{"formula": "LiUO2(PO4)·4H2O", "sg": "P4/n, no. 85", "xc": "r²SCAN+rVV10", "me* (DOS) [m0]": 43, "CB effective density of states at 300 K [cm⁻³]": 7.1e+21, "energy difference between the first and second conduction bands [eV]": 0.00, "hole eff. mass [m0]": 9.8, "valence-band density-of-states effective mass [m0]": 15, "effective DOS Nv (T = 300 K) [cm⁻³]": 1.5e+21}
{"formula": "CrSbO4", "sg": "I-4m2, no. 119", "xc": "r²SCAN+U", "me* (DOS) [m0]": 1.3, "CB effective density of states at 300 K [cm⁻³]": 3.8e+19, "ΔE to next CB (same spin) [eV]": 0.01, "hole eff. mass [m0]": 3.4, "valence-band density-of-states effective mass [m0]": 3.9, "effective DOS Nv (T = 300 K) [cm⁻³]": 1.9e+20}
{"formula": "K2TiI2Cl4", "sg": "I4/mmm, no. 139", "xc": "r²SCAN+rVV10", "me* (DOS) [m0]": 8.9, "CB effective density of states at 300 K [cm⁻³]": 6.6e+20, "energy difference between the first and second conduction bands [eV]": 0.00, "hole eff. mass [m0]": 1.4, "valence-band density-of-states effective mass [m0]": 2.0, "effective DOS Nv (T = 300 K) [cm⁻³]": 7.2e+19}
{"formula": "Pb5Ge3O11", "sg": "P3", "xc": "r²SCAN", "me* (DOS) [m0]": 6.7, "CB effective density of states at 300 K [cm⁻³]": 4.4e+20, "energy difference between the first and second conduction bands [eV]": 0.20, "hole eff. mass [m0]": 18, "valence-band density-of-states effective mass [m0]": 6.6, "effective DOS Nv (T = 300 K) [cm⁻³]": 4.3e+20}
{"formula": "SrSbS2I", "sg": "P21/m", "xc": "r²SCAN+rVV10", "me* (DOS) [m0]": 1.3, "CB effective density of states at 300 K [cm⁻³]": 3.5e+19, "energy difference between the first and second conduction bands [eV]": 0.82, "hole eff. mass [m0]": 0.92, "valence-band density-of-states effective mass [m0]": 1.4, "effective DOS Nv (T = 300 K) [cm⁻³]": 4.1e+19}
{"formula": "Sm2H4S", "sg": "R-3m", "xc": "r²SCAN", "me* (DOS) [m0]": 1.8, "CB effective density of states at 300 K [cm⁻³]": 6e+19, "energy difference between the first and second conduction bands [eV]": 0.00, "hole eff. mass [m0]": 0.16, "valence-band density-of-states effective mass [m0]": 0.25, "effective DOS Nv (T = 300 K) [cm⁻³]": 3.2e+18}
{"formula": "Ba6As2SeS", "sg": "P21/c, no. 14", "xc": "r²SCAN+rVV10", "me* (DOS) [m0]": 3.8, "CB effective density of states at 300 K [cm⁻³]": 1.8e+20, "ΔE to next CB (same spin) [eV]": 0.00, "hole eff. mass [m0]": 1.5, "valence-band density-of-states effective mass [m0]": 1.3, "effective DOS Nv (T = 300 K) [cm⁻³]": 3.9e+19}
{"formula": "RbInH2", "sg": "Pnma, no. 62", "xc": "r²SCAN", "me* (DOS) [m0]": 1.9, "CB effective density of states at 300 K [cm⁻³]": 6.7e+19, "energy difference between the first and second conduction bands [eV]": 0.00, "hole eff. mass [m0]": 0.32, "valence-band density-of-states effective mass [m0]": 2.0, "effective DOS Nv (T = 300 K) [cm⁻³]": 7.1e+19}
{"formula": "CaPtO3", "sg": "R-3", "xc": "r²SCAN", "me* (DOS) [m0]": 13, "CB effective density of states at 300 K [cm⁻³]": 1.2e+21, "energy difference between the first and second conduction bands [eV]": 0.09, "hole eff. mass [m0]": 4.2, "valence-band density-of-states effective mass [m0]": 12, "effective DOS Nv (T = 300 K) [cm⁻³]": 1.1e+21}
{"formula": "Ag8GeS6", "sg": "Pna21", "xc": "r²SCAN", "me* (DOS) [m0]": 0.21, "CB effective density of states at 300 K [cm⁻³]": 2.4e+18, "energy difference between the first and second conduction bands [eV]": 0.89, "hole eff. mass [m0]": 2.5, "valence-band density-of-states effective mass [m0]": 2.1, "effective DOS Nv (T = 300 K) [cm⁻³]": 7.7e+19}
{"formula": "ErCu(TeO3)2Cl", "sg": "P21/c, no. 14", "xc": "r²SCAN", "me* (DOS) [m0]": 18, "CB effective density of states at 300 K [cm⁻³]": 1.9e+21, "ΔE to next CB (same spin) [eV]": 0.00, "hole eff. mass [m0]": 29, "valence-band density-of-states effective mass [m0]": 15, "effective DOS Nv (T = 300 K) [cm⁻³]": 1.5e+21}
{"formula": "Cs2CuAuH6", "sg": "I4/mmm, no. 139", "xc": "r²SCAN", "me* (DOS) [m0]": 2.9, "CB effective density of states at 300 K [cm⁻³]": 1.2e+20, "energy difference between the first and second conduction bands [eV]": 0.79, "hole eff. mass [m0]": 0.87, "valence-band density-of-states effective mass [m0]": 2.9, "effective DOS Nv (T = 300 K) [cm⁻³]": 1.2e+20}
{"formula": "CaMg14CrO16", "sg": "Pmmm, no. 47", "xc": "r²SCAN+U", "me* (DOS) [m0]": 1.6, "CB effective density of states at 300 K [cm⁻³]": 5.3e+19, "ΔE to next CB (same spin) [eV]": 0.37, "E_CBM(opposite spin) − E_CBM [eV]": 0.43, "hole eff. mass [m0]": 6.1, "valence-band density-of-states effective mass [m0]": 5.2}
{"formula": "SrMgAsH", "sg": "P4/nmm, no. 129", "xc": "r²SCAN", "me* (DOS) [m0]": 0.66, "CB effective density of states at 300 K [cm⁻³]": 1.4e+19, "energy difference between the first and second conduction bands [eV]": 0.00, "hole eff. mass [m0]": 1.1, "valence-band density-of-states effective mass [m0]": 2.5, "effective DOS Nv (T = 300 K) [cm⁻³]": 1e+20}
{"formula": "CsRb3K2Sb2", "sg": "P3m1, no. 156", "xc": "r²SCAN+rVV10", "me* (DOS) [m0]": 0.18, "CB effective density of states at 300 K [cm⁻³]": 1.9e+18, "energy difference between the first and second conduction bands [eV]": 1.87, "hole eff. mass [m0]": 3.0, "valence-band density-of-states effective mass [m0]": 6.8, "effective DOS Nv (T = 300 K) [cm⁻³]": 4.4e+20}
{"formula": "Cs4Zn2PbSn", "sg": "Amm2, no. 38", "xc": "r²SCAN", "me* (DOS) [m0]": 1.0, "CB effective density of states at 300 K [cm⁻³]": 2.5e+19, "energy difference between the first and second conduction bands [eV]": 0.01, "hole eff. mass [m0]": 1.4, "valence-band density-of-states effective mass [m0]": 1.6, "effective DOS Nv (T = 300 K) [cm⁻³]": 5e+19}
{"formula": "TiO(SO4)", "sg": "C2/c, no. 15", "xc": "r²SCAN", "me* (DOS) [m0]": 6.9, "CB effective density of states at 300 K [cm⁻³]": 4.5e+20, "energy difference between the first and second conduction bands [eV]": 0.00, "hole eff. mass [m0]": 6.2, "valence-band density-of-states effective mass [m0]": 9.2, "effective DOS Nv (T = 300 K) [cm⁻³]": 7.1e+20}
{"formula": "K3NaCo2Cl8", "sg": "P-3m1, no. 164", "xc": "r²SCAN+U+rVV10", "me* (DOS) [m0]": 9.2, "CB effective density of states at 300 K [cm⁻³]": 7e+20, "ΔE to next CB (same spin) [eV]": 0.05, "hole eff. mass [m0]": 22, "valence-band density-of-states effective mass [m0]": 12, "effective DOS Nv (T = 300 K) [cm⁻³]": 1e+21}
{"formula": "Ca2MnPtO6", "sg": "C2/m, no. 12", "xc": "r²SCAN+U", "me* (DOS) [m0]": 3.0, "CB effective density of states at 300 K [cm⁻³]": 1.3e+20, "ΔE to next CB (same spin) [eV]": 0.04, "hole eff. mass [m0]": 2.6, "valence-band density-of-states effective mass [m0]": 5.7, "effective DOS Nv (T = 300 K) [cm⁻³]": 3.4e+20}
{"formula": "Sr3TeO6", "sg": "R-3, no. 148", "xc": "r²SCAN", "me* (DOS) [m0]": 0.53, "CB effective density of states at 300 K [cm⁻³]": 9.6e+18, "energy difference between the first and second conduction bands [eV]": 0.96, "hole eff. mass [m0]": 4.5, "valence-band density-of-states effective mass [m0]": 10, "effective DOS Nv (T = 300 K) [cm⁻³]": 8.1e+20}
{"formula": "K2(SH)I", "sg": "P21/m", "xc": "r²SCAN+rVV10", "me* (DOS) [m0]": 0.37, "CB effective density of states at 300 K [cm⁻³]": 5.7e+18, "energy difference between the first and second conduction bands [eV]": 0.54, "hole eff. mass [m0]": 3.1, "valence-band density-of-states effective mass [m0]": 2.9, "effective DOS Nv (T = 300 K) [cm⁻³]": 1.2e+20}
{"formula": "CoAuO2", "sg": "P63/mmc", "xc": "r²SCAN+U", "me* (DOS) [m0]": 2.7, "CB effective density of states at 300 K [cm⁻³]": 1.1e+20, "energy difference between the first and second conduction bands [eV]": 0.65, "hole eff. mass [m0]": 0.68, "valence-band density-of-states effective mass [m0]": 3.0, "effective DOS Nv (T = 300 K) [cm⁻³]": 1.3e+20}
{"formula": "RbLi2(BH4)3", "sg": "P6222", "xc": "r²SCAN", "me* (DOS) [m0]": 0.54, "CB effective density of states at 300 K [cm⁻³]": 9.9e+18, "energy difference between the first and second conduction bands [eV]": 0.42, "hole eff. mass [m0]": 2.1, "valence-band density-of-states effective mass [m0]": 2.4, "effective DOS Nv (T = 300 K) [cm⁻³]": 9.3e+19}
{"formula": "KPtPS4", "sg": "I4/mcm, no. 140", "xc": "r²SCAN+rVV10", "me* (DOS) [m0]": 1.3, "CB effective density of states at 300 K [cm⁻³]": 3.8e+19, "energy difference between the first and second conduction bands [eV]": 0.60, "hole eff. mass [m0]": 1.9, "valence-band density-of-states effective mass [m0]": 2.1, "effective DOS Nv (T = 300 K) [cm⁻³]": 7.9e+19}
{"formula": "Cs2Mo7O22", "sg": "C2/c, no. 15", "xc": "r²SCAN", "me* (DOS) [m0]": 5.9, "CB effective density of states at 300 K [cm⁻³]": 3.6e+20, "energy difference between the first and second conduction bands [eV]": 0.00, "hole eff. mass [m0]": 5.2, "valence-band density-of-states effective mass [m0]": 7.3, "effective DOS Nv (T = 300 K) [cm⁻³]": 4.9e+20}
{"formula": "CuRhSe2", "sg": "R-3m, no. 166", "xc": "r²SCAN", "me* (DOS) [m0]": 0.98, "CB effective density of states at 300 K [cm⁻³]": 2.4e+19, "energy difference between the first and second conduction bands [eV]": 2.04, "hole eff. mass [m0]": 1.1, "valence-band density-of-states effective mass [m0]": 3.8, "effective DOS Nv (T = 300 K) [cm⁻³]": 1.8e+20}
{"formula": "Ba2SbAt", "sg": "R-3m, no. 166", "xc": "r²SCAN+rVV10", "me* (DOS) [m0]": 1.0, "CB effective density of states at 300 K [cm⁻³]": 2.6e+19, "energy difference between the first and second conduction bands [eV]": 1.48, "hole eff. mass [m0]": 2.3, "valence-band density-of-states effective mass [m0]": 6.1, "effective DOS Nv (T = 300 K) [cm⁻³]": 3.8e+20}
{"formula": "K2CuP2O7", "sg": "P-421m, no. 113", "xc": "r²SCAN", "me* (DOS) [m0]": 25, "CB effective density of states at 300 K [cm⁻³]": 3.1e+21, "ΔE to next CB (same spin) [eV]": 3.11, "hole eff. mass [m0]": 3.6, "valence-band density-of-states effective mass [m0]": 7.1, "effective DOS Nv (T = 300 K) [cm⁻³]": 4.8e+20}
{"formula": "Tl2ReCl5F", "sg": "I4mm, no. 107", "xc": "r²SCAN+rVV10", "me* (DOS) [m0]": 7.3, "CB effective density of states at 300 K [cm⁻³]": 4.9e+20, "ΔE to next CB (same spin) [eV]": 0.14, "hole eff. mass [m0]": 3.1, "valence-band density-of-states effective mass [m0]": 4.2, "effective DOS Nv (T = 300 K) [cm⁻³]": 2.2e+20}
{"formula": "Ba2GeBr6", "sg": "P21/c, no. 14", "xc": "r²SCAN+rVV10", "me* (DOS) [m0]": 1.2, "CB effective density of states at 300 K [cm⁻³]": 3.3e+19, "energy difference between the first and second conduction bands [eV]": 0.08, "hole eff. mass [m0]": 1.8, "valence-band density-of-states effective mass [m0]": 1.7, "effective DOS Nv (T = 300 K) [cm⁻³]": 5.5e+19}
{"formula": "Mo2O2(PO4)(P2O7)", "sg": "Cc, no. 9", "xc": "r²SCAN+U", "me* (DOS) [m0]": 13, "CB effective density of states at 300 K [cm⁻³]": 1.1e+21, "ΔE to next CB (same spin) [eV]": 0.00, "E_CBM(opposite spin) − E_CBM [eV]": 0.07, "hole eff. mass [m0]": 15, "valence-band density-of-states effective mass [m0]": 7.7}
{"formula": "Nd3VO4Se3", "sg": "Pm", "xc": "r²SCAN", "me* (DOS) [m0]": 2.4, "CB effective density of states at 300 K [cm⁻³]": 9.5e+19, "ΔE to next CB (same spin) [eV]": 0.02, "E_CBM(opposite spin) − E_CBM [eV]": 0.30, "hole eff. mass [m0]": 5.5, "valence-band density-of-states effective mass [m0]": 5.3}